Simulation summary

At the r²SCAN+rVV10 and r²SCAN level, Al$_2$SiTe (I$\bar{4}$2d, no. 122) (remark: signs depend on the cell's orientation) shows an e$_{14}$ component of the piezoelectric stress tensor of 0.16 C m⁻² and an e$_{36}$ component of the piezoelectric stress tensor of 0.17 C m⁻². At the r2SCAN level, Li$_2$ZnSnS$_4$ (Pc, no. 7) (remark: signs depend on the cell's orientation) shows an e$_{31}$ component of the piezoelectric stress tensor of -0.02 C m⁻², an e$_{32}$ component of the piezoelectric stress tensor of 0.02 C m⁻², an e$_{33}$ component of the piezoelectric stress tensor of 0.00 C m⁻² and an e$_{35}$ component of the piezoelectric stress tensor of 0.12 C m⁻². According to r2SCAN, Dy$_3$WO$_6$(BO$_3$) (P6$_3$, no. 173) (remark: signs depend on the cell's orientation) has an e$_{14}$ component of the piezoelectric stress tensor of -0.25 C m⁻², an e$_{15}$ component of the piezoelectric stress tensor of 0.66 C m⁻², an e$_{31}$ component of the piezoelectric stress tensor of 0.29 C m⁻² and an e$_{33}$ component of the piezoelectric stress tensor of 0.42 C m⁻². According to r²SCAN+rVV10 and r²SCAN, AsP$_5$ (Cm, no. 8) (remark: signs depend on the cell's orientation) has an e$_{11}$ component of the piezoelectric stress tensor of 0.11 C m⁻², an e$_{12}$ component of the piezoelectric stress tensor of -0.09 C m⁻², an e$_{13}$ component of the piezoelectric stress tensor of 0.01 C m⁻², an e$_{15}$ component of the piezoelectric stress tensor of -0.01 C m⁻², an e$_{24}$ component of the piezoelectric stress tensor of 0.03 C m⁻² and an e$_{26}$ component of the piezoelectric stress tensor of 0.04 C m⁻². According to r²SCAN+rVV10 and r²SCAN, Sn$_2$SeS (Pmc2$_1$, no. 26) (remark: signs depend on the cell's orientation) has an e$_{15}$ component of the piezoelectric stress tensor of -0.07 C m⁻², an e$_{24}$ component of the piezoelectric stress tensor of 0.06 C m⁻², an e$_{31}$ component of the piezoelectric stress tensor of 0.06 C m⁻², an e$_{32}$ component of the piezoelectric stress tensor of 0.12 C m⁻² and an e$_{33}$ component of the piezoelectric stress tensor of -0.68 C m⁻². At the r2SCAN level, itsiite (Ba$_2$CaSi$_4$B$_2$O$_{14}$) (remark: signs depend on the cell's orientation) shows an e$_{14}$ component of the piezoelectric stress tensor of -0.20 C m⁻² and an e$_{36}$ component of the piezoelectric stress tensor of -0.20 C m⁻². At the r2SCAN level, MgInAlS$_4$ (I$\bar{4}$, no. 82) (remark: signs depend on the cell's orientation) shows an e$_{14}$ component of the piezoelectric stress tensor of 0.25 C m⁻², an e$_{15}$ component of the piezoelectric stress tensor of 0.01 C m⁻², an e$_{31}$ component of the piezoelectric stress tensor of 0.01 C m⁻² and an e$_{36}$ component of the piezoelectric stress tensor of 0.29 C m⁻². At the r2SCAN level, BaSrZn$_2$F$_8$ (I$\bar{4}$, no. 82) (remark: signs depend on the cell's orientation) shows an e$_{14}$ component of the piezoelectric stress tensor of -0.24 C m⁻², an e$_{15}$ component of the piezoelectric stress tensor of -0.23 C m⁻², an e$_{31}$ component of the piezoelectric stress tensor of -0.02 C m⁻² and an e$_{36}$ component of the piezoelectric stress tensor of 0.04 C m⁻². At the r²SCAN+U and HSE06 level, LaMnSbO6 (P312) (remark: signs depend on the cell's orientation) shows an e$_{14}$ component of the piezoelectric stress tensor of 0.07 C m⁻² and an e$_{22}$ component of the piezoelectric stress tensor of -0.50 C m⁻².